r2SCAN+rVV10 predicts that Fm-3m K2O(111) on Fd-3m Si(110), fit 2 has a work of separation of 0.523 J/m², a shortest interatomic distance across the interface of 3.40 Å and an interface dipole Δ of -3.02 eV.

r2SCAN+rVV10 gives the CuMnAs(110) [P4/nmm]/BaPdS$_{2}$(110) [Cmcm] interface a shortest interatomic distance across the interface of 2.29 Å and an interface dipole Δ of 1.26 eV.

r2SCAN predicts that AgZnGaS$_{3}$ (space group Cm, #8) has a frequency of the strongest IR mode of 284 1/cm, an absolute infrared intensity of the most intense band of 435 km/mol, a ΣI_IR of 1621 km/mol and a max. polar LO freq. of 410 1/cm.

r2SCAN predicts that zinc diarsenide (space group I4$_{1}$22, #98) has an electric field gradient (EFG) V$_{zz}$ at zinc nuclei of 2.62 ×10²¹ V/m², a η of the EFG at Zn of 0.45, an abs(C$_{Q}$) for Zn of 7.72 MHz, a highest nuclear quadrupole resonance frequency of zinc of 2.23 MHz, an electric field gradient (EFG) V$_{zz}$ at arsenic nuclei of -15.0 ×10²¹ V/m² and a η of the EFG at As of 0.90.

r2SCAN + spin-orbit coupling predicts that electrons in SnIrS (space group P21/c) (remark: The undoped crystal's own electrons and holes change the coefficient by 10 μV/K or more up to 10¹⁹ per cm³ at 600 K and up to 10²⁰ at 900 K, and the second set's often at heavier doping and lower temperature too. Those values, of which some even have their sign reversed, hang on the gap, and on giving electrons and holes the same relaxation time. r2SCAN usually makes a gap too narrow. HSE06 gives these bands a gap of 0.70 eV) has a thermopower at 300 K for a doping level of 1e+18 cm⁻³ of -502 uV/K, a thermopower at 300 K for a doping level of 1e+19 cm⁻³ of -317 uV/K, a thermopower at 300 K for a doping level of 1e+20 cm⁻³ of -167 uV/K and a thermopower at 300 K for a doping level of 1e+21 cm⁻³ of -61 uV/K.

As measured, Ta2Al3 (phase not stated) has a formation enthalpy of -94.6 kJ/mol (298 K, Knudsen effusion mass spectrometry). r2SCAN predicts that Ta2Al3 (space group C2/m) has a formation energy from the elements of -0.27 eV/atom.

r2SCAN predicts that Ti$_{3}$ZnC (space group Pm$\bar{3}$m, #221) has a volume per atom of 14.3 Å³ per atom.

PBEsol gives MgBeZn$_{2}$O$_{4}$ (space group P3m1, #156) a lowest zone-centre optic mode frequency (negative when imaginary) of 70.34 1/cm, an average high-frequency dielectric constant of 3.861, an isotropically averaged refractive index n(λ → ∞) of 1.965 and an optical anisotropy Δn (n$_{e}$ − n$_{o}$) of 0.006.

r2SCAN+rVV10 predicts that the lithium iodide (100) [Fm$\bar{3}$m]/zinc telluride (100) [F$\bar{4}$3m] interface has a work of separation of 0.451 J/m², a shortest interatomic distance across the interface of 2.88 Å and an interface dipole Δ of -0.750 eV.

LDA gives NbIr$_{2}$ (space group C2/m, #12) (in the CrIr$_{2}$ lattice) a near-Fermi-level density of states (DOS, window half-width ≈ 0.2 eV) of 0.813 states/eV per atom.

LC-ωPBE gives Ga4PAs2Sb (space group I-4) a bulk modulus of 90 GPa.

r2SCAN+rVV10 predicts that ZnGaSi$_{2}$P$_{4}$ (space group P1, #1) has a computed direct band gap of 0.52 eV.

r2SCAN gives BaAu2Zn3 (space group C2/m) a stiffness coefficient c$_{46}$ of -8.8 GPa.

r2SCAN predicts that Y$_{3}$Mg$_{9}$Rh$_{2}$ (space group Immm, #71) has a resistivity–mean free path product along the worst axis of 22.1 ×10⁻¹⁶ Ω m².

r2SCAN shifted to the HSE06 gap gives Na$_{2}$Mn$_{2}$SnS$_{6}$ (space group C2/m, #12) a computed E$_{onset}$ − E$_{g}$ of 0.04 eV, a direct absorption onset at α = 10 μm⁻¹ of 2.55 eV, an absorption coefficient at 589 nm from direct transitions of 6.8 per μm and a η$_{max}$ of an ideal 0.5 μm thick solar cell (direct transitions only) of 22.4 %.

r2SCAN predicts that Cu2Cr3NbS8 (space group P2221) has a shortest Cu–S bond length of 2.24 Å, a shortest Cr–S bond length of 2.37 Å and a shortest Nb–S bond length of 2.40 Å.